Computed values

With DFT-PBE, we obtain for CaZn2N2 (calcium zinc nitride) [No. 164] a conventional cell volume (5 atoms) of 63.40 Å³.
Calculations on WSiC2 [Pm] with PET-OMAD-S (machine-learned potential) yield a conventional cell volume (20 atoms) of 231.5 Å³.
With DFT-r2SCAN, we obtain for LiMg2AlO4 (lithium magnesium aluminum oxide) [No. 121] a volume of the conventional unit cell (Z = 2) of 176.5 Å³.
Calculations on CIF3 [No. 36] with optB88-vdW yield a volume of the conventional unit cell of 373.4 Å³ and a number of atoms in the cell of 20.
With PET-MAD-S 1.6+D3(BJ) (machine-learned potential), we obtain for C28H12F4N4O2S2 [No. 2] a cell volume V of 586.9 Å³, a number of formula units Z of 1 and a volume per atom of 11.29 Å³.
Calculations on ZrWO5 (zirconium tungsten oxide) [No. 107] with DFT-PBE yield a unit cell volume (Z = 2) of 276.3 Å³.
With PET-OMAD-S (machine-learned potential), we obtain for Ga2SbBi [No. 115] a volume of the unit cell of 120.1 Å³, a number of atoms in the cell of 4 and a volume per atom of 30.03 Å³.
Calculations on Nb3VCr2Co2 [Pmm2] with r2SCAN+rVV10 yield a unit-cell volume of 108.9 Å³ and a number of formula units Z of 1.
Calculations on Al2SiO5 [No. 63] with PET-MAD-S 1.6+D3(BJ) (machine-learned potential) yield a cell volume V (Z = 4) of 292.6 Å³ and a volume per atom of 9.142 Å³.
With DFT-r2SCAN, we obtain for MnRh2WO8 (manganese rhodium tungsten oxide) [No. 10] a unit cell volume (Z = 1) of 126.1 Å³.
With DFT-r2SCAN, we obtain for NaAc3CdO6 (sodium actinium cadmium oxide) [No. 167] a cell volume (hexagonal axes, Z = 6) of 1017 Å³.
Calculations on CuHfVO5 (copper hafnium vanadium oxide) [No. 2] with DFT-r2SCAN yield a unit cell volume (Z = 8) of 675.2 Å³.
Calculations on tetragonal scheelite BiVO4 with BEEF-vdW yield a unit-cell volume (Z = 4) of 319.0 Å³.
Calculations on InPO4 [No. 141] with DFT-HSE06 yield a cell volume of 264.5 Å³ and a number of atoms in the cell of 24.
Calculations on Al10N8AsP [No. 21] with DFT-PBEsol yield a volume of the conventional unit cell (40 atoms) of 486.3 Å³.
With DFT-HSE06, we obtain for the Y-Zn-Al compound Y4Zn2Al [No. 166] a unit cell volume (hexagonal axes) of 537.5 Å³ and a number of atoms in the cell of 21.
With SevenNet-0 (machine-learned potential), we obtain for Ga3PAsSb [No. 8] a unit-cell volume (24 atoms) of 585.8 Å³ and a volume per atom of 24.41 Å³.
Calculations on PTaBr8 [No. 10] with r2SCAN+D3(BJ)-ATM yield a cell volume V of 293.2 Å³ and a number of atoms in the cell of 10.
Calculations on WGeSn [C2/m] with PET-OMAD-S (machine-learned potential) yield a conventional cell volume (Z = 4) of 204.6 Å³ and a volume per atom of 17.05 Å³.
Calculations on the Ni-Al compound Ni4Al [No. 74] with EAM (force field) yield a unit cell volume of 217.9 Å³, a number of formula units Z of 4 and a volume per atom of 10.90 Å³.
With DFT-r2SCAN, we obtain for As2S2Se [No. 71] a unit cell volume of 218.2 Å³ and a number of formula units Z of 2.
With DFT-PBE, we obtain for Mg2CdZnO4 [P3m1] a unit cell volume of 107.0 Å³ and a number of formula units Z of 1.
Calculations on Cu2InBr8 (copper indium bromide) [No. 12] with r2SCAN+rVV10 yield a cell volume V (22 atoms) of 671.4 Å³.
Calculations on Mo3ReS8 [P-6m2] with PBE+D3(BJ) yield a volume of the conventional unit cell of 205.6 Å³ and a number of atoms in the cell of 12.